DFT results

* Ba2Hf3S8 (C2/m): DFT-r2SCAN (remark: doubtful) mean electron effective mass 0.72 electron masses
* ZrO2 (P21/c), Ta migration by the interstitial mechanism, monoclinic, charge +5: DFT-r2SCAN (remark: The lowest form's or the saddle's largest moves, in the smaller cell and then in HSE06, add up to over 0.8 Å, so HSE06's value is less sure) migration barrier (along [1 0 1]) 2.09 eV, upper bound on the migration barrier (within the (0 1 0) plane) 2.38 eV, upper bound on the migration barrier (in all three dimensions) 2.46 eV
* cubic HfRu(111) on a trigonal TiS2(0001) substrate: r2SCAN+rVV10 (remark: this method failed a lab check: work of separation) work of separation 2.68 J/m²
* ordered PdPtSi0.5Ge0.5 (P3m1), 1/1 superlattice: DFT-PBEsol calculated band gap 0.00 eV
* Nb2CS2/MoSi2N4 monolayer junction: r2SCAN+rVV10 unrelaxed work of separation 0.330 J/m², spacing 3.26 Å, work function of the contact 5.77 eV, change of vacuum level on adding the sheet -0.365 eV
* CuAu5In2 (Pmm2), +1% (010) biaxial strain: WC (remark: doubtful: the k-mesh, or the interpolation on it, may be too coarse) density of states within about 0.2 eV of the Fermi level 0.309 states/eV per atom
* Cs3AsO4 (Pnma): DFT-r2SCAN mean electron effective mass 0.45 electron masses
* Ca2CdZnSe4 (Amm2): r2SCAN50 median energy of the optical transitions 8.810 eV